Within r2SCAN meta-GGA, BaIn2Sn2Sr (space group P63/mmc) is found to have an interband part of Im ε(ω) at a photon energy of 3 eV of 15 and an interband part of Im ε(ω) at a photon energy of 5 eV of 5.8.

Within r2SCAN meta-GGA, Ga4LaNi2Ru (space group R-3m) is found to have an interband part of Im ε(ω) at a photon energy of 0.5 eV of 20, an interband part of Im ε(ω) at a photon energy of 0.75 eV of 27, an interband part of Im ε(ω) at a photon energy of 1 eV of 34, an interband part of Im ε(ω) at a photon energy of 1.25 eV of 23, an interband part of Im ε(ω) at a photon energy of 1.5 eV of 22 and an interband part of Im ε(ω) at a photon energy of 2 eV of 17.

Ba4FSb2 (space group I4/mmm) was studied in r2SCAN+rVV10, where its interband part of Im ε(ω) at a photon energy of 3 eV equals 8.3 and its interband part of Im ε(ω) at a photon energy of 5 eV equals 5.6.

Within r2SCAN meta-GGA, full-Heusler AlCrRu2 (space group Fm-3m) is found to have an interband part of Im ε(ω) at a photon energy of 0.5 eV of 28, an interband part of Im ε(ω) at a photon energy of 0.75 eV of 12, an interband part of Im ε(ω) at a photon energy of 1 eV of 21, an interband part of Im ε(ω) at a photon energy of 1.25 eV of 27, an interband part of Im ε(ω) at a photon energy of 1.5 eV of 41 and an interband part of Im ε(ω) at a photon energy of 2 eV of 44.